Simulation summary

pentavanadium octasulfide (V5S8) (space group No. 12)
functional: DFT-r2SCAN
gravimetric heat capacity (T = 300 K): 0.568 kJ/(kg K)
electronic part of the specific heat: 3 J/(mol K)

LaPt (space group Cmcm)
functional: DFT-r2SCAN
gravimetric heat capacity (T = 300 K): 0.153 kJ/(kg K)
electronic part of the specific heat: 1.0 J/(mol K)

Al$_{5}$Co$_{2}$ (space group No. 194)
functional: DFT-r2SCAN
gravimetric heat capacity (T = 300 K): 0.609 kJ/(kg K)
electronic part of the specific heat: 0.7 J/(mol K)

Pd$_{4}$Sc$_{5}$Si$_{6}$ (space group No. 71)
functional: DFT-r2SCAN
gravimetric heat capacity (T = 300 K): 0.419 kJ/(kg K)
electronic part of the specific heat: 3 J/(mol K)